Simulation summary

Within DFT (r2SCAN), intermetallic NbW3Fe8 (P3m1, #156) is found to have a mean Bader charge (Nb) of 1.04 e, a mean Bader charge (W) of 0.12 e and a mean Bader charge (Fe) of -0.17 e.
Within DFT (r2SCAN), KLi2RhF6 (C2/c) is found to have a mean Bader charge (K) of 0.91 e, a mean Bader charge (Li) of 0.92 e, a mean Bader charge (Rh) of 1.66 e and a mean Bader charge (F) of -0.73 e.
MgZrAu2Zn2 (P-3m1) was studied in DFT (r2SCAN), where its mean Bader charge (Mg) equals 1.60 e, its mean Bader charge (Zr) equals 1.58 e, its mean Bader charge (Au) equals -1.60 e and its mean Bader charge (Zn) equals 0.01 e.
intermetallic LaRuZn2 (P2_1/m, #11) was studied in DFT (r2SCAN), where its mean Bader charge (La) equals 1.27 e, its mean Bader charge (Ru) equals -0.95 e and its mean Bader charge (Zn) equals -0.16 e.
Sr2Pd3In5 (Cmc21) was studied in DFT (r2SCAN), where its mean Bader charge (Sr) equals 1.34 e, its mean Bader charge (Pd) equals -1.03 e and its mean Bader charge (In) equals 0.08 e.
Within r2SCAN+U, Sr5MnFe4O10 (Fmmm) is found to have a mean Bader charge (Sr) of 1.57 e, a mean Bader charge (Mn) of 1.24 e, a mean Bader charge (Fe) of 1.25 e and a mean Bader charge (O) of -1.41 e.
intermetallic Ba8Au3In2 (Cmmm, #65) was studied in DFT (r2SCAN), where its mean Bader charge (Ba) equals 1.07 e, its mean Bader charge (Au) equals -1.55 e and its mean Bader charge (In) equals -1.97 e.
Within r2SCAN+rVV10, Sr5In4Bi5 (P4nc) is found to have a mean Bader charge (Sr) of 1.38 e, a mean Bader charge (In) of -0.15 e and a mean Bader charge (Bi) of -1.26 e.
barium calcium manganese nitride (Ba2CaMnN4) (Pbca, #61) was studied in DFT (r2SCAN), where its mean Bader charge (Ba) equals 1.41 e, its mean Bader charge (Ca) equals 1.47 e, its mean Bader charge (Mn) equals 1.55 e and its mean Bader charge (N) equals -1.46 e.
Within DFT (r2SCAN), Sc3Mg4Pd4 (Immm) is found to have a mean Bader charge (Sc) of 1.52 e, a mean Bader charge (Mg) of 1.40 e and a mean Bader charge (Pd) of -2.54 e.
Within r2SCAN+rVV10, potassium lithium lead bromide (KLiPb2Br6) (R3, #146) is found to have a mean Bader charge (K) of 0.84 e, a mean Bader charge (Li) of 0.92 e, a mean Bader charge (Pb) of 1.21 e and a mean Bader charge (Br) of -0.70 e.
Within DFT (r2SCAN), zirconium iron phosphide (ZrFe2P2) (P-3m1, #164) is found to have a mean Bader charge (Zr) of 1.74 e, a mean Bader charge (Fe) of 0.38 e and a mean Bader charge (P) of -1.25 e.
Within DFT (r2SCAN), K4W2O6S2·3H2O (C2/c, #15) is found to have a mean Bader charge (K) of 0.88 e, a mean Bader charge (W) of 2.67 e, a mean Bader charge (O) of -1.16 e, a mean Bader charge (H) of 0.61 e and a mean Bader charge (S) of -1.02 e.
Within DFT (r2SCAN), intermetallic ZrRhIn2 (Cmcm, #63) is found to have a mean Bader charge (Zr) of 1.47 e, a mean Bader charge (Rh) of -1.36 e and a mean Bader charge (In) of -0.06 e.
Within DFT (r2SCAN), Sc3NbMn8 (P1) is found to have a mean Bader charge (Sc) of 1.44 e, a mean Bader charge (Nb) of 0.33 e and a mean Bader charge (Mn) of -0.58 e.
Within DFT (r2SCAN), ErNi5Si3 (Pnma) is found to have a mean Bader charge (Er) of 1.65 e, a mean Bader charge (Ni) of -0.42 e and a mean Bader charge (Si) of 0.16 e.